DFT results

When La$_{4}$O$_{4}$Pb$_{3}$Si in #107 is calculated with HSE12s+SOC, the unit cell volume (24 atoms) is 556.8 Å³.

We ran SCAN on hexagonal magnesium diboride and found that its unit cell volume is 28.52 Å³, its number of atoms in the cell is 3 and its volume per atom is 9.507 Å³.

When CaYCuS3 in Cmcm is calculated with HSE06, the unit cell volume (24 atoms) is 493.2 Å³.

We ran PET-OMat-S (machine-learned potential) on BrCa$_{2}$Cl$_{3}$ in #6 and found that its unit cell volume is 182.3 Å³, its number of formula units Z is 1 and its volume per atom is 30.38 Å³.